First-principles data

Formula & Symmetry & Theory & Result \\
\hline
orthorhombic LaScPd$_{4}$ & Cmcm & r²SCAN & energy above the convex hull 61 meV per atom; E$_{coh}$ 4.89 eV atom⁻¹; density of states at the Fermi level 0.35 per eV per atom; unenhanced Sommerfeld coefficient γ 4.98 mJ/(mol K²); D$_{calc}$ 8.83 g/cc \\
orthorhombic Sc$_{2}$NiIn$_{2}$Sn$_{4}$ & Cmmm & r²SCAN & energy above the convex hull 12 meV per atom; E$_{coh}$ 3.77 eV atom⁻¹; density of states at the Fermi level 0.44 per eV per atom; unenhanced Sommerfeld coefficient γ 9.27 mJ/(mol K²); D$_{calc}$ 7.10 g/cc; DFT+SOC formation energy -0.378 eV atom⁻¹ \\
tetragonal MgHfGa$_{2}$ & P4/mmm & r²SCAN & energy above the convex hull 44 meV per atom; E$_{coh}$ 3.80 eV atom⁻¹; density of states at the Fermi level 0.29 per eV per atom; unenhanced Sommerfeld coefficient γ 2.76 mJ/(mol K²); D$_{calc}$ 8.13 g/cc; DFT+SOC formation energy -0.363 eV atom⁻¹ \\
tetragonal Mg$_{2}$TiZn$_{3}$ & P4/mmm & r²SCAN & energy above the convex hull 59 meV per atom; E$_{coh}$ 2.21 eV atom⁻¹; density of states at the Fermi level 0.40 per eV per atom; unenhanced Sommerfeld coefficient γ 5.70 mJ/(mol K²); D$_{calc}$ 4.91 g/cc \\